Calculated properties

GGA-PBEsol run on Au3P2Rb3 (R-3m) finished: density = 6.69 g/cm³
GGA-PBE run on B6Ti2V (P6/mmm) finished: density = 4.70 g/cm³, energy above competing phases = 3 meV/atom, cohesive energy = 6.89 eV/atom, states at Fermi level = 0.31 per eV per atom
r2SCAN meta-GGA run on ThPtH6 (P-6) finished: density = 10.13 g/cm³, energy above competing phases = 105 meV/atom, cohesive energy = 3.51 eV/atom, states at Fermi level = 0.07 per eV per atom
r2SCAN meta-GGA run on BeO4Pb3 (P63) finished: density = 8.08 g/cm³, energy above competing phases = 18 meV/atom, cohesive energy = 4.61 eV/atom
r2SCAN meta-GGA run on CCuNS (P63mc) finished: density = 2.98 g/cm³, energy above competing phases = 286 meV/atom, cohesive energy = 4.68 eV/atom; vs lab value: CCuNS (phase not stated): density = 2.85 g/cm³ (288 to 298 K)
r2SCAN+rVV10 run on Cl2Co (P-3m1) finished: density = 3.52 g/cm³, energy above competing phases = -230 meV/atom, cohesive energy = 3.61 eV/atom; vs lab value: Cl2Co (R-3m): cohesive energy = 3.42 eV per atom (heats of formation); Cl2Co (hexagonal, R-3m): density = 3.36 g/cm³ (298 K)
r2SCAN+rVV10 run on BeRu (Pm-3m) finished: density = 8.65 g/cm³, cohesive energy = 5.43 eV/atom, states at Fermi level = 0.884 per eV per atom
r2SCAN meta-GGA run on B2Ir2Sc (Fddd) finished: density = 10.86 g/cm³, energy above competing phases = 95 meV/atom, cohesive energy = 6.85 eV/atom, states at Fermi level = 0.51 per eV per atom
r2SCAN+rVV10 run on BCl4Cs (P42/nmc) finished: density = 2.70 g/cm³, energy above competing phases = 7 meV/atom, cohesive energy = 3.70 eV/atom
GGA-PBE run on PbTh (P213) finished: density = 11.55 g/cm³, energy above competing phases = 176 meV/atom, cohesive energy = 4.78 eV/atom, states at Fermi level = 1.07 per eV per atom; vs lab value: PbTh (tetragonal, related to α-ThSi2, I41/amd): density = 12.51 g/cm³ (X-ray density, X-ray powder diffraction)
r2SCAN+U run on CeMn3O12Rh4 (Im-3) finished: density = 7.08 g/cm³, energy above competing phases = 16 meV/atom
r2SCAN meta-GGA run on As4PTa4V (P63/mmc) finished: density = 10.89 g/cm³, energy above competing phases = 12 meV/atom, cohesive energy = 5.84 eV/atom, states at Fermi level = 0.16 per eV per atom
r2SCAN+U run on Cs2CeCl6 (Fm-3m) finished: density = 3.35 g/cm³, energy above competing phases = 5 meV/atom
r2SCAN+rVV10 run on As2CaRu2 (I4/mmm) finished: density = 7.29 g/cm³, energy above competing phases = -73 meV/atom, cohesive energy = 5.08 eV/atom, states at Fermi level = 0.27 per eV per atom
r2SCAN meta-GGA run on N2SnSr (R-3m) finished: density = 6.74 g/cm³, cohesive energy = 4.07 eV/atom
r2SCAN meta-GGA run on Gd3Os (Pnma) finished: density = 10.04 g/cm³, states at Fermi level = 0.67 per eV per atom
r2SCAN+U run on Cd2O7PV (Cm) finished: density = 4.77 g/cm³, energy above competing phases = -9 meV/atom
vdW-DF3-opt2 run on BaCuScSe3 (Cmcm) finished: density = 5.66 g/cm³, energy above competing phases = -51 meV/atom
r2SCAN meta-GGA run on BCeNi4 (P6/mmm) finished: density = 8.64 g/cm³, cohesive energy = 5.22 eV/atom, states at Fermi level = 0.79 per eV per atom
r2SCAN meta-GGA run on BaO4Rh2 (P21/m) finished: density = 6.74 g/cm³, cohesive energy = 5.05 eV/atom
r2SCAN+rVV10 run on CCaSi (Cmcm) finished: density = 2.90 g/cm³, energy above competing phases = 206 meV/atom, cohesive energy = 5.14 eV/atom, states at Fermi level = 0.14 per eV per atom
r2SCAN meta-GGA run on BCo6HfP3 (P-6m2) finished: density = 8.95 g/cm³, cohesive energy = 5.19 eV/atom, states at Fermi level = 0.28 per eV per atom
r2SCAN meta-GGA run on N3Zr4 (I4/mmm) finished: density = 6.97 g/cm³, cohesive energy = 6.98 eV/atom, states at Fermi level = 0.477 per eV per atom
r2SCAN+rVV10 run on Au3La3Sb4 (I-43d) finished: density = 9.47 g/cm³, energy above competing phases = -71 meV/atom, cohesive energy = 4.62 eV/atom